Calculated properties

## Sr2NiIrAl4 in Amm2, #38
DFT-r2SCAN results
EFG Vzz (Ni): 2.52 ×10²¹ V/m²
EFG asymmetry parameter η at the Ni site: 0.84
magnitude of the Ni quadrupole coupling constant: 9.86 MHz
highest Ni NQR frequency: 5.48 MHz

## Ba4Ag3Au in Pm, #6
DFT-r2SCAN results
C44: 13.7 GPa
C55: 12.5 GPa
C66: 15.4 GPa
C15: -0.3 GPa
C25: 0.2 GPa
C35: 0.5 GPa

## NaScBi2O6 in R3, #146, +3% (0001) biaxial strain
DFT-r2SCAN results
a: 5.772 Å
length of lattice vector c: 15.01 Å
mass per unit volume: 6.692 g cm⁻³
nearest-neighbor distance averaged over all atoms: 2.169 Å
min. Bi–1NN distance: 2.128 Å
distance from Bi to its farthest first-shell neighbor: 2.391 Å

## TaS3 in P21/m
r2SCAN+rVV10 results
dE_g/dP: -24.0 meV/GPa
calculated ∂Eg/∂(ln V): 0.99 eV
calculated aV (lowest direct gap): 1.01 eV
inverse volume compressibility: 41.3 GPa

## chromium tetraboride in Immm, #71
DFT-r2SCAN results
C44: 229 GPa
C55: 267 GPa
C66: 295 GPa

## AuSnSb in P-43m, #215
MS0 results
remark: doubtful
near-Fermi-level density of states (DOS, window half-width ≈ 0.4 eV): 0.319 states/eV per atom

## vanadium(IV) carbonate in I-42d, #122
r2SCAN+U results
spacing between the uppermost valence band and the next one of like spin: 0.00 eV

## huntite-type neodymium gallium borate, Be-on-B substitution, Wyck. 9e, frac. coords [0.44, 0, 0.5]
DFT-HSE06 results
remark: further charges may be stable; 4f levels left out
(0/-1) defect level above the top of the valence band: 0.79 eV
(0/-1) defect level below the bottom of the conduction band: 5.85 eV

## MnTa2(P2O7)3 in P2_1/c, #14
r2SCAN+U results
mean atoms-in-molecules (AIM) charge on Mn: 1.67 e
mean atoms-in-molecules (AIM) charge on Ta: 3.18 e
mean atoms-in-molecules (AIM) charge on P: 3.91 e
mean atoms-in-molecules (AIM) charge on O: -1.50 e

## In2GaAl2As5 in I-4m2, on the lattice of In2GaAl2P5
DFT-r2SCAN results
remark: without LO-TO splitting
highest phonon wavenumber at q = 0 (without LO–TO splitting): 413 cm-1

## TiFeSi in Pnma
DFT-PBEsol results
heat of formation: -0.80 eV per atom

## Na2PdP in Cmcm, #63
DFT-r2SCAN results
partial DOS of Pd 4d states at EF per eV and Pd atom: 0.55
partial DOS of P 3p states at EF per eV and P atom: 1.27

## HfPtSi in Pnma, #62, p-type carriers
HSE06 with spin–orbit coupling results
Seebeck coefficient at 600 K and a carrier concentration of 1e+18 cm⁻³: -13 μV K⁻¹
Seebeck coefficient at 600 K and a carrier concentration of 1e+19 cm⁻³: -10 μV K⁻¹
Seebeck coefficient at 600 K and a carrier concentration of 1e+20 cm⁻³: 12 μV K⁻¹
Seebeck coefficient at 600 K and a carrier concentration of 1e+21 cm⁻³: 71 μV K⁻¹

## V3B4 in Immm, #71, T/K = 300
DFT-r2SCAN results
median mean free path of heat-carrying phonons: 330 nm
median velocity of the phonons responsible for heat conduction: 6.0 km/s
τ_median of heat-conducting phonons: 51 ps

## ZrFe4Al8 in I4/mmm
DFT-r2SCAN results
saturation magnetisation μ_0M_s: 0.40 T
spin polarisation at the Fermi level: -8 %

## MgCd2ZnO4 in Imma, #74, H at an interstitial site, optimal growth conditions for forming the defect
r2SCAN with HSE06 band edges results
energy of formation for net charge +1 with the electron chemical potential at the VBM: -0.73 eV
energy of formation for net charge 0 with the electron chemical potential at the VBM: 1.18 eV